DFT results

In₃PSb₂ (P3m1, #156), Sn substitutional on P (SnP) (site 2 of 2), 1 of 6 replaced; vdW-DF (remark: doubtful: the moment doesn't fit the electron count, so bands are partly filled on this k-mesh); cell spin magnetic moment: 0.587 μB; highest spin moment of any atom: 0.101 μB
Ga₃Se₂S (P3m1, #156), Bi substitutional on S (BiS) (site 2 of 2), 1 of 6 replaced; DD-RSH-CAM (remark: doubtful); cell spin magnetic moment: 1 μB
SnZnS₂, In substitutional on Zn (InZn) in a sheet, 1 of 8 replaced; AM05; cell spin magnetic moment: 1 μB; highest spin moment of any atom: 0.244 μB
AcHgO₆I (P312, #149), neutral F interstitial (Fᵢ), cell size N_atoms = 27; PBEsol; cell spin magnetic moment: 1 μB; highest spin moment of any atom: 0.145 μB
HP3-silicon disulfide, Fe substitutional on Si (FeSi), dopant: Fe, 12.5%; WC; cell spin magnetic moment: 4 μB; highest spin moment of any atom: 3.050 μB
Ba₂CN₂Br₂ (C2/m, #12), Te substitutional on Br (TeBr), 1 of 8 replaced; r2SCAN; cell spin magnetic moment: 1 μB; highest spin moment of any atom: 0.646 μB
hafnium triselenide (P2₁/m, #11), Cr substitutional on Hf (CrHf), 1 of 8 replaced; r2SCAN; cell spin magnetic moment: 2 μB; highest spin moment of any atom: 2.762 μB
Sr2FeO3 (Immm), neutral Kr interstitial, 30-atom cell; r2SCAN (remark: doubtful); cell spin magnetic moment: 20 μB
Cd3Hg3S4Se2 (P3m1), As substituting for Se (next to 4 Cd), 1 in 6; PBEsol+D3 (remark: doubtful: the moment doesn't fit the electron count, so bands are partly filled on this k-mesh); cell spin magnetic moment: 0.540 μB; highest spin moment of any atom: 0.184 μB
Zr₄V₂C₃N₃ (P3m1, #156), Co substitutional on vanadium (Co_V) (next to 6 N), 1 of 6 replaced; HSE06 (remark: doubtful); cell spin magnetic moment: 5.615 μB
cubic perovskite thallium manganese chloride, neutral Tl monovacancy (VTl), cell size N_atoms = 30; LDA (remark: doubtful); cell spin magnetic moment: 0.005 μB; highest spin moment of any atom: 4.404 μB
Sc₂TiVO₆ (R3, #146), neutral Sc monovacancy (v_Sc) (site 2 of 2), cell size N_atoms = 40; HSE06 (remark: not the ground state); cell spin magnetic moment: 9 μB
Ca₄OCl₆ (P6₃mc, #186), F substitutional on O (FO), 1 of 4 replaced; r2SCAN+D3(BJ); cell spin magnetic moment: 1 μB; highest spin moment of any atom: 0.093 μB
Ca₂CrPO₇ (Cm, #8), neutral Ca monovacancy (VCa), cell size N_atoms = 33; r2SCAN; cell spin magnetic moment: 1 μB
alpha-NiMoO4 (C2/m), Re substituting for Mo (site 2 of 2), 1 in 4; r2SCAN; cell spin magnetic moment: 7 μB; highest spin moment of any atom: 1.657 μB
Fe₃Co₂Pt₃Ni₄ (Pm, #6), neutral Pt monovacancy (VPt) (next to 3 Co, 4 Fe, 1 Ni and 4 Pt), cell size N_atoms = 24; HSE06 (remark: doubtful: the cells may be in different spin or electronic states, so their differences needn't come from the stated change); cell spin magnetic moment: 36.95 μB
barium nickelate (P6₃mc, #186), Sc substitutional on Ba (ScBa), 1 of 6 replaced; vdW-DF-cx; cell spin magnetic moment: 1 μB; highest spin moment of any atom: 0.216 μB
CaZnO₂ (Pnma, #62), Ag substitutional on Ca (AgCa), 1 of 8 replaced; AM05; cell spin magnetic moment: 1 μB; highest spin moment of any atom: 0.313 μB
BaWO4 (C2/c), Nb substituting for W, 1 in 4; LDA; cell spin magnetic moment: 1 μB; highest spin moment of any atom: 0.218 μB
chalcopyrite zinc tin arsenide (I4̄2d, #122), Te substitutional on Zn (TeZn), 1 of 8 replaced; PBEsol+U (remark: doubtful); cell spin magnetic moment: 0.369 μB; highest spin moment of any atom: 0.068 μB
CuPbF₆ (P1̄, #2), Ga substitutional on Cu (GaCu), 1 of 4 replaced; PBEsol+U; cell spin magnetic moment: 2.074 μB; highest spin moment of any atom: 0.779 μB
MnSnF6 (P-1), Cu substituting for Mn, 1 in 4; LDA+U; cell spin magnetic moment: 4 μB; highest spin moment of any atom: 4.665 μB
hexagonal gadolinium oxide (P3̄m1, #164), Hf substitutional on Gd (HfGd), 1 of 12 replaced; PBEsol; cell spin magnetic moment: 76 μB; highest spin moment of any atom: 6.793 μB
Sc₃AlO₆ (R3̄, #148), Br substitutional on O (BrO) (site 2 of 2), 1 of 24 replaced; r2SCAN; cell spin magnetic moment: 1 μB; highest spin moment of any atom: 0.206 μB
CoAsO4 (Pnc2), Ni substituting for Co, 1 in 4; r2SCAN+rVV10; cell spin magnetic moment: 1 μB; highest spin moment of any atom: 1.052 μB
Mn₃AgN (P4̄m2, #115), neutral N monovacancy (VN), cell size N_atoms = 30; HSE03; cell spin magnetic moment: 0.001 μB; highest spin moment of any atom: 3.979 μB
Pd₃Ni₇ (C2/m, #12), neutral Pd monovacancy (VPd) (next to 10 Ni and 2 Pd), cell size N_atoms = 30; r2SCAN (remark: doubtful: the k-mesh, or the interpolation on it, may be too coarse); cell spin magnetic moment: 19.02 μB
GdH₂O₂Cl (P2₁/m, #11), Hf substitutional on Gd (HfGd), 1 of 4 replaced; LDA+U+SOC (remark: doubtful); cell spin magnetic moment: 21.75 μB; highest spin moment of any atom: 6.870 μB; max. abs. orbital moment on a single atom: 0.085 μB
molybdenum dichloride dioxide, F substitutional on O (FO) (site 2 of 2) in a sheet, 1 of 8 replaced; r2SCAN; cell spin magnetic moment: 1 μB
ordered Cs₀.₆Li₀.₄Br (Imm2, #44), neutral Li interstitial (Liᵢ), cell size N_atoms = 30; r2SCAN+rVV10; cell spin magnetic moment: 1 μB; highest spin moment of any atom: 0.107 μB
Ca2NiTe4O10Cl2 (P-1), neutral Cl vacancy, 38-atom cell; PBEsol; cell spin magnetic moment: 3 μB; highest spin moment of any atom: 1.454 μB
K₂NaInBr₄ (P2/m, #10), neutral Na monovacancy (VNa), cell size N_atoms = 32; PBE0-1/3; cell spin magnetic moment: 1 μB; highest spin moment of any atom: 0.100 μB